{"compound": "chromium manganese gallium silicide Cr4MnGaSi2", "space_group": "I4/mcm, No. 140", "method": "r2SCAN", "density [g/cm³]": 6.09, "energy above competing phases [meV/atom]": 53, "cohesive energy [eV/atom]": 3.83, "states at Fermi level [per eV per atom]": 0.51}
{"compound": "GeSeS", "space_group": "Pm, No. 6", "method": "r2SCAN+D4", "density [g/cm³]": 4.12, "energy above competing phases [meV/atom]": 50, "expt.": "GeSeS (β): density = 3.6 g/cm³ (phase obtained by shock compression)"}
{"compound": "lithium manganese oxide LiMnO4", "space_group": "Cmcm, No. 63", "method": "r2SCAN", "density [g/cm³]": 2.93, "cohesive energy [eV/atom]": 4.20}
{"compound": "A-site-ordered perovskite EuCu3Fe4O12", "method": "r2SCAN", "density [g/cm³]": 6.48, "energy above competing phases [meV/atom]": -7, "cohesive energy [eV/atom]": 4.84, "states at Fermi level [per eV per atom]": 0.79}
{"compound": "TlBi2O4I", "space_group": "P4/mmm, No. 123", "method": "vdW-DF-cx", "density [g/cm³]": 9.22, "energy above competing phases [meV/atom]": 12}
{"compound": "tantalum arsenide TaAs2", "space_group": "I4/mmm, No. 139", "method": "PBEsol", "density [g/cm³]": 11.20, "mean distance to the nearest neighbour [Å]": 2.759, "lattice constant a [Å]": 3.399, "lattice constant c [Å]": 8.485, "mean distance from the As site to its 8 nearest neighbours [Å]": 2.790, "expt.": "TaAs2 (NbAs2 type, C2/m): density = 10.34 g/cm³ (X-ray density, X-ray diffraction)"}
{"compound": "titanium vanadium carbide TiVC", "space_group": "R3m, No. 160", "method": "r2SCAN", "density [g/cm³]": 5.118, "mean distance to the nearest neighbour [Å]": 2.041, "lattice constant a [Å]": 3.000, "lattice constant c [Å]": 13.84, "mean distance from the V site to its 3 nearest neighbours [Å]": 2.005}
{"compound": "mercury platinum oxide HgPtO2", "space_group": "C2/m, No. 12", "method": "optB86b-vdW", "density [g/cm³]": 11.75, "energy above competing phases [meV/atom]": 161}
{"compound": "bismuth chloride BiCl3", "space_group": "Pnma, No. 62", "method": "r2SCAN+rVV10", "density [g/cm³]": 5.04, "cohesive energy [eV/atom]": 2.84, "expt.": "BiCl3 (Pna21): density = 4.75 g/cm³ (printed as specific gravity), cohesive energy = 2.465 eV per atom (298 K, standard enthalpy of atomisation)"}
{"compound": "Y4AsP2", "space_group": "R-3m, No. 166", "method": "r2SCAN", "density [g/cm³]": 4.54, "cohesive energy [eV/atom]": 5.29, "states at Fermi level [per eV per atom]": 0.32}
{"compound": "SbAs3S6", "space_group": "Pc", "method": "r2SCAN+rVV10", "density [g/cm³]": 3.49, "energy above competing phases [meV/atom]": 19, "cohesive energy [eV/atom]": 3.23}
{"compound": "spinel MgRh2O4", "method": "r2SCAN+U", "density [g/cm³]": 6.26}
{"compound": "YRu2", "space_group": "P63/mmc", "system": "no spin", "method": "r2SCAN", "density [g/cm³]": 9.14, "cohesive energy [eV/atom]": 5.89, "states at Fermi level [per eV per atom]": 1.03}
{"compound": "Re3S2Br5", "space_group": "R3", "method": "r2SCAN+rVV10", "density [g/cm³]": 5.81, "energy above competing phases [meV/atom]": 44, "cohesive energy [eV/atom]": 4.27}
{"compound": "CuAu-ordered GaAlAs2", "space_group": "P-4m2, No. 115", "method": "r2SCAN", "density [g/cm³]": 4.48, "energy above competing phases [meV/atom]": 4, "cohesive energy [eV/atom]": 3.58}
{"compound": "vanadium chloride VCl3", "space_group": "P63/mcm, No. 193", "method": "r2SCAN+rVV10", "density [g/cm³]": 2.77, "energy above competing phases [meV/atom]": 38, "cohesive energy [eV/atom]": 3.88, "expt.": "VCl3 (R-3): density = 2.87 g/cm³ (X-ray density), cohesive energy = 3.76 eV per atom (heats of formation)"}
{"compound": "InRe3Se4Br2", "space_group": "C2/m, No. 12", "method": "r2SCAN+rVV10", "density [g/cm³]": 7.71, "energy above competing phases [meV/atom]": 35, "cohesive energy [eV/atom]": 4.59}
{"compound": "LaAu2B2", "space_group": "I4/mmm", "method": "PBEsol", "density [g/cm³]": 11.86, "mean distance to the nearest neighbour [Å]": 2.274, "lattice constant a [Å]": 4.067, "lattice constant c [Å]": 9.386, "mean distance from the Au site to its 4 nearest neighbours [Å]": 2.540}
{"compound": "lithium nickel germanide Li3Ni4Ge2", "space_group": "P-3m1, No. 164", "method": "r2SCAN", "density [g/cm³]": 6.50, "energy above competing phases [meV/atom]": 26, "cohesive energy [eV/atom]": 3.74, "states at Fermi level [per eV per atom]": 0.40}
{"compound": "Eu2O2(SO4)", "space_group": "I-42m, No. 121", "method": "r2SCAN", "density [g/cm³]": 5.93, "energy above competing phases [meV/atom]": 71, "cohesive energy [eV/atom]": 5.20}
{"compound": "barium oxide BaO", "space_group": "P63/mmc, No. 194", "method": "r2SCAN", "density [g/cm³]": 5.12, "energy above competing phases [meV/atom]": 42, "cohesive energy [eV/atom]": 5.16, "expt.": "BaO (Fm-3m): cohesive energy = 241 kcal/mol (298 K); BaO (rock salt, Fm-3m): density = 5.992 g/cm³ (298 K, X-ray density)"}
{"compound": "rubidium sulfide Rb2S5", "space_group": "C2, No. 5", "method": "r2SCAN+rVV10", "density [g/cm³]": 2.60, "cohesive energy [eV/atom]": 3.13, "expt.": "Rb2S5 (P212121): density = 2.67 g/cm³"}
{"compound": "magnesium ruthenium iridium silicide Mg2Ru4IrSi3", "space_group": "R3m, No. 160", "method": "r2SCAN", "density [g/cm³]": 9.30, "cohesive energy [eV/atom]": 5.51, "states at Fermi level [per eV per atom]": 0.54}
{"compound": "Ni-Bi compound NiBi2", "space_group": "Pmma, No. 51", "method": "r2SCAN+rVV10", "density [g/cm³]": 11.11, "energy above competing phases [meV/atom]": 60, "cohesive energy [eV/atom]": 3.28, "states at Fermi level [per eV per atom]": 0.58}
{"compound": "lithium calcium vanadium oxide LiCaVO4", "space_group": "Ima2, No. 46", "method": "r2SCAN", "density [g/cm³]": 3.16, "energy above competing phases [meV/atom]": 40, "cohesive energy [eV/atom]": 5.67}
{"compound": "Y3CuO6", "space_group": "P-1", "method": "r2SCAN+rVV10", "density [g/cm³]": 5.56, "energy above competing phases [meV/atom]": 18, "cohesive energy [eV/atom]": 6.55}
{"compound": "rubidium sodium fluoride Rb3NaF4", "space_group": "R-3m, No. 166", "method": "r2SCAN", "density [g/cm³]": 3.78, "energy above competing phases [meV/atom]": 53, "cohesive energy [eV/atom]": 3.69}
{"compound": "Li-Sc-Tc compound LiSc2Tc", "space_group": "Fm-3m, No. 225", "method": "r2SCAN", "density [g/cm³]": 4.56, "energy above competing phases [meV/atom]": 74, "cohesive energy [eV/atom]": 4.05, "states at Fermi level [per eV per atom]": 0.51}
{"compound": "lithium mercury sulfide LiHgS", "space_group": "I4/mmm, No. 139", "method": "r2SCAN", "density [g/cm³]": 4.39, "energy above competing phases [meV/atom]": 77}
{"compound": "HfO(ClO2)2", "space_group": "C2, No. 5", "system": "spin polarisation off", "method": "r2SCAN", "density [g/cm³]": 4.02, "cohesive energy [eV/atom]": 4.01}
{"compound": "La-Mn-Sn compound LaMn4Sn2", "space_group": "Cmmm, No. 65", "method": "r2SCAN", "density [g/cm³]": 6.59, "energy above competing phases [meV/atom]": 22, "cohesive energy [eV/atom]": 3.65, "states at Fermi level [per eV per atom]": 0.53}
{"compound": "V-Ru-Rh compound VRu2Rh", "space_group": "Cmcm, No. 63", "method": "r2SCAN", "density [g/cm³]": 10.98, "cohesive energy [eV/atom]": 5.92, "states at Fermi level [per eV per atom]": 0.70}